DFT results

| compound | space group | theory | remark | bulk over shear modulus | longitudinal sound speed [km/s] | transverse sound speed [km/s] | mean sound speed [km/s] | Debye temperature [K] | minimum lattice thermal conductivity [W/(m K)] |
|---|---|---|---|---|---|---|---|---|---|
| orthorhombic MgCoIn2 | Cmcm, #63 | r2SCAN meta-GGA | metallic, and in good metals electrons carry most of the heat | 1.99 | 4.04 | 2.21 | 2.47 | 275 | 0.66 |
| tetragonal Ca2MnPd3Ge4 | P-4m2, #115 | r2SCAN meta-GGA | metallic, and in good metals electrons carry most of the heat | 3.20 | 4.44 | 2.08 | 2.35 | 262 | 0.68 |
| tetragonal SrLa2MgRh | P4/mmm, #123 | r2SCAN meta-GGA | metallic, and in good metals electrons carry most of the heat | 2.03 | 3.72 | 2.03 | 2.26 | 208 | 0.41 |
| rhombohedral La6PtO12 | R-3, #148 | r2SCAN meta-GGA | - | 2.44 | 5.39 | 2.78 | 3.11 | 367 | 0.96 |
| monoclinic MgGa6Al5 | C2/m, #12 | r2SCAN meta-GGA | metallic, and in good metals electrons carry most of the heat | 4.70 | 4.31 | 1.76 | 1.99 | 230 | 0.66 |
| NiPt2In4 | R-3m | r2SCAN meta-GGA | metallic, and in good metals electrons carry most of the heat | 4.92 | 3.55 | 1.42 | 1.61 | 175 | 0.48 |
| Sc2O2(SeO3) | P21/c | r2SCAN meta-GGA | - | 1.79 | 6.53 | 3.70 | 4.11 | 515 | 1.4 |
| tetragonal La2Pd4InGe3 | P-4m2, #115 | r2SCAN meta-GGA | metallic, and in good metals electrons carry most of the heat | 3.37 | 4.26 | 1.96 | 2.21 | 242 | 0.61 |
| orthorhombic Ba2In5As5 | Pnma, #62 | r2SCAN+rVV10 | - | 1.67 | 3.77 | 2.18 | 2.41 | 236 | 0.49 |
| orthorhombic Ca3YIn2 | Pmc21, #26 | r2SCAN meta-GGA | metallic, and in good metals electrons carry most of the heat | 1.64 | 4.10 | 2.38 | 2.64 | 251 | 0.50 |
| HfRh6Ge4 | P-6m2 | r2SCAN meta-GGA | metallic, and in good metals electrons carry most of the heat | 2.89 | 5.29 | 2.58 | 2.89 | 349 | 0.96 |
| Sc6Ge2TeS3 | C2/m | r2SCAN meta-GGA | metallic, and in good metals electrons carry most of the heat | 1.50 | 6.03 | 3.58 | 3.97 | 434 | 0.99 |